formula; space group; method; result; lab value
rhombohedral ScAu3Al7; R-3c; r²SCAN; "energy above hull 31 meV/atom; cohesive energy 4.08 eV/atom; states at Fermi level 0.19 per eV per atom; unenhanced Sommerfeld coefficient 5.0 mJ/(mol K²); density 7.16 g/cm³; formation energy with spin-orbit coupling -0.532 eV/atom"; -
tetragonal TaNbMn; I4mm; r²SCAN; "energy above hull 83 meV/atom; cohesive energy 5.88 eV/atom; states at Fermi level 0.39 per eV per atom; unenhanced Sommerfeld coefficient 2.73 mJ/(mol K²); density 11.71 g/cm³; formation energy with spin-orbit coupling -0.011 eV/atom"; -
AgAu6Al2; Amm2; r²SCAN; "energy above hull 86 meV/atom; cohesive energy 3.55 eV/atom; states at Fermi level 0.22 per eV per atom; unenhanced Sommerfeld coefficient 4.77 mJ/(mol K²); density 13.56 g/cm³; formation energy with spin-orbit coupling -0.161 eV/atom"; -
monoclinic Ca2Ag3Ga2; C2/m; r²SCAN; "energy above hull 66 meV/atom; cohesive energy 2.97 eV/atom; states at Fermi level 0.41 per eV per atom; unenhanced Sommerfeld coefficient 6.79 mJ/(mol K²); density 6.03 g/cm³"; -
Ba2Pt6GeAs; R-3m; r²SCAN; "energy above hull 38 meV/atom; cohesive energy 5.24 eV/atom; states at Fermi level 0.40 per eV per atom; unenhanced Sommerfeld coefficient 9.5 mJ/(mol K²); density 12.17 g/cm³; formation energy with spin-orbit coupling -0.696 eV/atom"; -
monoclinic Y4Ga2O; P21/m; r²SCAN; "energy above hull 60 meV/atom; cohesive energy 4.90 eV/atom; states at Fermi level 0.33 per eV per atom; unenhanced Sommerfeld coefficient 5.46 mJ/(mol K²); density 4.97 g/cm³"; -
Fe2MnSn; I4mm; r²SCAN; "energy above hull 132 meV/atom; cohesive energy 3.85 eV/atom; states at Fermi level 0.53 per eV per atom; unenhanced Sommerfeld coefficient 5.04 mJ/(mol K²); density 8.09 g/cm³; formation energy with spin-orbit coupling 0.107 eV/atom"; -
HfZrGe2As2; P4mm; r²SCAN; "energy above hull 64 meV/atom; cohesive energy 5.02 eV/atom; states at Fermi level 0.31 per eV per atom; unenhanced Sommerfeld coefficient 4.38 mJ/(mol K²); density 8.36 g/cm³; formation energy with spin-orbit coupling -0.765 eV/atom"; -
ScAgSi; P21/m; r²SCAN; "energy above hull 22 meV/atom; cohesive energy 4.41 eV/atom; states at Fermi level 0.10 per eV per atom; unenhanced Sommerfeld coefficient 0.75 mJ/(mol K²); density 5.67 g/cm³"; -
orthorhombic La6Zn5Si; Cmmm; r²SCAN; "energy above hull 30 meV/atom; cohesive energy 3.36 eV/atom; states at Fermi level 0.83 per eV per atom; unenhanced Sommerfeld coefficient 23.4 mJ/(mol K²); density 6.25 g/cm³"; -
Sr2CuGa3Sn4; P-4m2; r²SCAN; "energy above hull 98 meV/atom; cohesive energy 3.22 eV/atom; states at Fermi level 0.27 per eV per atom; unenhanced Sommerfeld coefficient 6.3 mJ/(mol K²); density 6.07 g/cm³; formation energy with spin-orbit coupling -0.318 eV/atom"; -
TiCo6Ga; P4/mmm; r²SCAN; "energy above hull 158 meV/atom; cohesive energy 4.58 eV/atom; states at Fermi level 0.48 per eV per atom; unenhanced Sommerfeld coefficient 9.04 mJ/(mol K²); density 8.46 g/cm³"; -
tetragonal La4YSn3; I4/mcm; r²SCAN; "energy above hull 0.0 meV/atom; cohesive energy 4.55 eV/atom; states at Fermi level 0.83 per eV per atom; unenhanced Sommerfeld coefficient 15.68 mJ/(mol K²); density 6.51 g/cm³; formation energy with spin-orbit coupling -0.852 eV/atom"; -
monoclinic Cu2PtF6; C2/c; r2SCAN+U+rVV10; "energy above hull 114 meV/atom; states at Fermi level 0.27 per eV per atom; unenhanced Sommerfeld coefficient 5.76 mJ/(mol K²); density 6.56 g/cm³; formation energy with spin-orbit coupling -1.573 eV/atom"; -
Ti2Fe4GaAl; P4/mmm; r²SCAN; "energy above hull 88 meV/atom; cohesive energy 4.53 eV/atom; states at Fermi level 0.61 per eV per atom; unenhanced Sommerfeld coefficient 11.60 mJ/(mol K²); density 6.98 g/cm³"; -
orthorhombic LaAg6In6; Immm; r²SCAN; "energy above hull 0.0 meV/atom; cohesive energy 2.98 eV/atom; states at Fermi level 0.26 per eV per atom; unenhanced Sommerfeld coefficient 8.1 mJ/(mol K²); density 8.85 g/cm³"; -
rhombohedral Ni3Au2In2; R-3m; r²SCAN; "energy above hull 108 meV/atom; cohesive energy 3.71 eV/atom; states at Fermi level 0.55 per eV per atom; unenhanced Sommerfeld coefficient 9.03 mJ/(mol K²); density 12.06 g/cm³; formation energy with spin-orbit coupling -0.062 eV/atom"; -
cubic CaBe13; Fm-3c; r²SCAN; "energy above hull 0.0 meV/atom; cohesive energy 3.78 eV/atom; states at Fermi level 0.10 per eV per atom; unenhanced Sommerfeld coefficient 3.5 mJ/(mol K²); density 1.94 g/cm³"; density 1.904 g/cm³ (X-ray density)
hexagonal InTi4N2S; P-6m2; r²SCAN; "energy above hull 25 meV/atom; cohesive energy 5.69 eV/atom; states at Fermi level 0.52 per eV per atom; unenhanced Sommerfeld coefficient 9.84 mJ/(mol K²); density 5.74 g/cm³"; -
tetragonal Ca4Pt3Au; P4/mmm; r²SCAN; "energy above hull 33 meV/atom; cohesive energy 4.52 eV/atom; states at Fermi level 0.21 per eV per atom; unenhanced Sommerfeld coefficient 4.00 mJ/(mol K²); density 9.10 g/cm³; formation energy with spin-orbit coupling -0.863 eV/atom"; -
rhombohedral CaAu9Bi2; R-3m; r²SCAN; "energy above hull 35 meV/atom; cohesive energy 3.32 eV/atom; states at Fermi level 0.37 per eV per atom; unenhanced Sommerfeld coefficient 10.3 mJ/(mol K²); density 14.6 g/cm³; formation energy with spin-orbit coupling -0.183 eV/atom"; -
tetragonal La2RuRhP2O2; P-4m2; r²SCAN; "energy above hull 0.0 meV/atom; cohesive energy 6.30 eV/atom; states at Fermi level 0.15 per eV per atom; unenhanced Sommerfeld coefficient 2.80 mJ/(mol K²); density 6.89 g/cm³"; -
orthorhombic La3Rh2Ga9; Immm; r²SCAN; "energy above hull 63 meV/atom; cohesive energy 4.17 eV/atom; states at Fermi level 0.35 per eV per atom; unenhanced Sommerfeld coefficient 11.3 mJ/(mol K²); density 7.71 g/cm³"; -
hexagonal Mg2Ag3Ge; P63/mmc; r²SCAN; "energy above hull 99 meV/atom; cohesive energy 2.73 eV/atom; states at Fermi level 0.23 per eV per atom; unenhanced Sommerfeld coefficient 3.24 mJ/(mol K²); density 6.64 g/cm³"; -
tetragonal ScAg4; I4/m; r²SCAN; "energy above hull 0.0 meV/atom; cohesive energy 3.29 eV/atom; states at Fermi level 0.36 per eV per atom; unenhanced Sommerfeld coefficient 4.25 mJ/(mol K²); density 8.92 g/cm³"; -
Ca3Mg2Cu; Cmcm; r²SCAN; "energy above hull 119 meV/atom; cohesive energy 2.25 eV/atom; states at Fermi level 0.67 per eV per atom; unenhanced Sommerfeld coefficient 9.42 mJ/(mol K²); density 2.24 g/cm³"; -
LaNi2Ga4; Pnma; r²SCAN; "energy above hull 18 meV/atom; cohesive energy 4.09 eV/atom; states at Fermi level 0.36 per eV per atom; unenhanced Sommerfeld coefficient 6.02 mJ/(mol K²); density 7.52 g/cm³"; -
HfNbSe4; P2/m; r2SCAN+rVV10; "energy above hull 72 meV/atom; cohesive energy 5.25 eV/atom; states at Fermi level 0.39 per eV per atom; unenhanced Sommerfeld coefficient 5.52 mJ/(mol K²); density 6.74 g/cm³; formation energy with spin-orbit coupling -1.204 eV/atom"; -
tetragonal Y2Rh5ZnB2; P4/mbm; r²SCAN; "energy above hull 0.0 meV/atom; cohesive energy 5.73 eV/atom; states at Fermi level 0.41 per eV per atom; unenhanced Sommerfeld coefficient 9.6 mJ/(mol K²); density 9.16 g/cm³"; -
tetragonal Ag4ZnSn; P4/mmm; r²SCAN; "energy above hull 59 meV/atom; cohesive energy 2.66 eV/atom; states at Fermi level 0.25 per eV per atom; unenhanced Sommerfeld coefficient 3.48 mJ/(mol K²); density 9.41 g/cm³; formation energy with spin-orbit coupling 0.041 eV/atom"; -
monoclinic V5Mo5Cr2; C2/m; r²SCAN; "energy above hull 70 meV/atom; cohesive energy 4.91 eV/atom; states at Fermi level 0.64 per eV per atom; unenhanced Sommerfeld coefficient 18.2 mJ/(mol K²); density 8.33 g/cm³"; -
tetragonal Y2NiPt3Si4; P-4m2; r²SCAN; "energy above hull 2 meV/atom; cohesive energy 5.95 eV/atom; states at Fermi level 0.48 per eV per atom; unenhanced Sommerfeld coefficient 11.2 mJ/(mol K²); density 9.31 g/cm³; formation energy with spin-orbit coupling -1.090 eV/atom"; -